{"formula": "Zn2SSe", "sg": "P3m1", "xc": "PBE+D3", "cell volume V [Å³]": 84.87, "number of formula units Z": 1, "volume per atom [Å³]": 21.22}
{"formula": "TaMo2CN2", "sg": "P-6m2, No. 187", "xc": "SevenNet-0 (machine-learned potential)", "unit cell volume (6 atoms) [Å³]": 63.68}
{"formula": "Ti3PbB", "sg": "Pm-3m", "xc": "LAK", "unit cell volume [Å³]": 84.22, "number of atoms in the cell": 5, "volume per atom [Å³]": 16.84}
{"formula": "KLiCdO2", "sg": "P21/c, No. 14", "xc": "r2SCAN+rVV10", "cell volume [Å³]": 287.0, "number of formula units Z": 4}
{"formula": "Ge2SnTiO6", "sg": "P4/mmm, No. 123", "xc": "MACE-MPA-0 (machine-learned potential)", "unit cell volume (Z = 1) [Å³]": 125.2, "volume per atom [Å³]": 12.52}
{"formula": "TaNb3Co4", "sg": "I4mm, No. 107", "xc": "SevenNet-l3i5 (machine-learned potential)", "remark": "doubtful: it relaxed to a cell whose proportions differ from the given one's by over 8%", "volume of the conventional unit cell [Å³]": 225.8, "number of formula units Z": 2}
{"formula": "AlSb", "sg": "P63/mmc, No. 194", "xc": "GGA-PBEsol", "unit cell volume [Å³]": 92.48, "number of atoms in the cell": 4, "volume per atom [Å³]": 23.12}
{"formula": "KSbF6", "sg": "Fm-3m, No. 225", "xc": "SevenNet-0 (machine-learned potential)", "cell volume [Å³]": 759.2, "number of formula units Z": 4, "volume per atom [Å³]": 23.72}